Simulation summary

We ran r²SCAN on Y2Rh4PtB4 (Fmmm) and found that its energy above hull is 54 meV/atom, its cohesive energy is 6.26 eV/atom, its states at Fermi level is 0.35 per eV per atom, its unenhanced Sommerfeld coefficient is 9.0 mJ/(mol K²), its density is 9.14 g/cm³ and its formation energy with spin-orbit coupling is -0.766 eV/atom.
We ran r²SCAN on Ti6CBi (R-3m) and found that its energy above hull is 54 meV/atom, its cohesive energy is 5.07 eV/atom, its states at Fermi level is 0.47 per eV per atom, its unenhanced Sommerfeld coefficient is 8.80 mJ/(mol K²), its density is 6.28 g/cm³ and its formation energy with spin-orbit coupling is -0.308 eV/atom.
When Sc2Zr2BiAs (I4mm) is calculated with r²SCAN, the energy above hull is 87 meV/atom, the cohesive energy is 4.88 eV/atom, the states at Fermi level is 1.00 per eV per atom, the unenhanced Sommerfeld coefficient is 14.16 mJ/(mol K²), the density is 6.98 g/cm³ and the formation energy with spin-orbit coupling is -0.770 eV/atom.
We ran PBEsol on B2PSb (R3m) and found that its lowest optical phonon at the zone centre (negative if imaginary) is 146.1 cm⁻¹, its mean linear thermal expansion coefficient at 300 K is 4.309 10⁻⁶/K, its thermal expansion coefficient across the c axis at 300 K is 4.736 10⁻⁶/K, its thermal expansion coefficient along the c axis at 300 K is 3.456 10⁻⁶/K, its mean Grüneisen parameter at 300 K is 0.860 and its heat capacity at constant pressure at 300 K is 68.68 J/(mol K).